Computed values

Calculations on AlBeB3O7 (#215) with r2SCAN, quasi-harmonic to first order, at constant pressure, with the electrons' part, if any yield a constant-pressure heat capacity Cp at room temperature computed with the r2SCAN functional of 145 J/(mol K). Calculations on YCo (Cmcm) (on the lattice of YAl) with PBEsol+DMFT yield a γel of 12.730 mJ/(mol K²). Calculations on HfTiBi (Pnma) with DFT (r2SCAN) yield an E above hull of 28 meV per atom, a cohesive energy of 4.64 eV atom⁻¹, a DOS at the Fermi level of 0.54 per eV per atom, a bare linear specific-heat coefficient γb of 3.81 mJ/(mol K²), a density of 11.21 g/cm^3 and a formation energy per atom including spin-orbit coupling of -0.170 eV atom⁻¹. Calculations on Zn3Rh2Sr (#63) with DFT (r2SCAN) yield an E above hull of 0.0 meV per atom, a cohesive energy of 3.30 eV atom⁻¹, a DOS at the Fermi level of 0.36 per eV per atom, a bare linear specific-heat coefficient γb of 5.04 mJ/(mol K²) and a density of 7.33 g/cm^3. Calculations on ordered Cd0.5Zn0.5Se (#115) with r2SCAN+rVV10 yield a CV,m at 50 K of 19.4 J/(mol K), a CV,m at 100 K of 35.2 J/(mol K), a CV,m at 200 K of 45.2 J/(mol K), a CV,m at 298 K of 47.6 J/(mol K), a CV,m at 600 K of 49.4 J/(mol K) and a CV,m at 1000 K of 49.6 J/(mol K). Calculations on Zr2YCa3N6 (#12) with DFT (r2SCAN) yield an E above hull of 60 meV per atom, a cohesive energy of 5.79 eV atom⁻¹, a DOS at the Fermi level of 0.52 per eV per atom, a bare linear specific-heat coefficient γb of 14.5 mJ/(mol K²) and a density of 4.76 g/cm^3. Experiment gives TiSi2 (Fddd) a Sommerfeld coefficient of 3.36 mJ/(mol K²) (face-centred orthorhombic, single crystal, low-temperature heat capacity). Calculations on C54 TiSi2 with PBEsol+DMFT yield a γel of 2.898 mJ/(mol K²). With PBEsol+DMFT, we obtain for LaNi2As2 (I4/mmm) (-1.5% biaxial strain in the (001) plane) a γel of 7.690 mJ/(mol K²).